formula & symmetry & theory & result \\
\hline
MgRh2 & P63/mmc, hexagonal & r2SCAN & K_0 169 GPa \\
AuCa6Zn5 & Cmmm, orthorhombic & r2SCAN & V/N 24.2 A^3/atom \\
C2GeSi5 & R3m, rhombohedral & r2SCAN & lowest zone-centre optic mode frequency (negative when imaginary) 85.01 cm^-1 \\
C12HNF10 & C2 & r2SCAN+rVV10 & mean atoms-in-molecules (AIM) basin volume for C 7.8 Å^3; mean atoms-in-molecules (AIM) basin volume for H 3.9 Å^3; mean atoms-in-molecules (AIM) basin volume for N 12.7 Å^3; mean atoms-in-molecules (AIM) basin volume for F 14.7 Å^3 \\